{"formula": "Sc4SnC2S", "sg": "P-6m2, #187", "xc": "r²SCAN", "carbon 2p occupation number per atom": 3.5, "centre of gravity of the occupied C 2p states with respect to the Fermi energy [eV]": -2.05, "sulfur 3p occupation number per atom": 4.8, "centre of gravity of the occupied S 3p states with respect to the Fermi energy [eV]": -4.16}
{"formula": "BiAsO3", "sg": "P21/c, #14", "xc": "r²SCAN+rVV10", "hole effective mass at 14° from the normal to the bc plane [m0]": 1.2, "effective mass of holes in the b direction [m0]": 1.4, "hole effective mass at 14° from the c axis [m0]": 2.5}
{"formula": "strontium cobalt nitride Sr2CoN2", "sg": "C2/m, #12", "xc": "r²SCAN", "largest spin magnetic moment in an atom-centered sphere [μB]": 1.68}
{"formula": "barium magnesium phosphide Ba3Mg2P4", "sg": "C2/m, #12", "xc": "r²SCAN+rVV10", "real relative permittivity (n² − k²) at 633 nm": 12, "ε″(633 nm)": 2.2}
{"formula": "Ag2Br13", "sg": "P-1", "xc": "r²SCAN+rVV10", "average Bader charge of Ag [e]": 0.65, "average Bader charge of Br [e]": -0.10}
{"formula": "In3PAs2", "sg": "P3m1, #156", "case": "neutral indium vacancy (site 3 of 6), 48-atom simulation cell", "xc": "HISS", "remark": "doubtful: the moment doesn't fit the electron count, so bands are partly filled on this k-mesh", "calculated energy gap between occupied and unoccupied states [eV]": 0.000, "cell spin magnetic moment [μB]": 2, "highest spin moment of any atom [μB]": 0.282}
{"formula": "YSc2Mg", "sg": "P4mm", "xc": "r²SCAN", "magnetization [T]": 0.061, "degree of spin polarisation at the Fermi energy [%]": -18}
{"formula": "CaBi(PO4)Cl2", "sg": "P-1, #2", "xc": "r²SCAN", "bulk modulus K [GPa]": 23}